DFT (r2SCAN) predicts that Hf2Cr2C3 (C2/m) has a minimum Cr–C interatomic distance of 1.97 angstrom and a minimum Hf–C interatomic distance of 2.25 angstrom.

r²SCAN+U gives SrLaCoMnO6 (Cm) a minimum Co–O interatomic distance of 1.88 angstrom, a minimum Mn–O interatomic distance of 1.90 angstrom, a minimum La–O interatomic distance of 2.50 angstrom and a minimum Sr–O interatomic distance of 2.53 angstrom.